{"compound": "orthorhombic Sc₂NiAs(010) surface", "space_group": "Cmcm, no. 63", "method": "the study of adsorption in HSE06 (starting from r2SCAN's structures)", "adsorption energy of O by HSE06 [eV]": 0.42}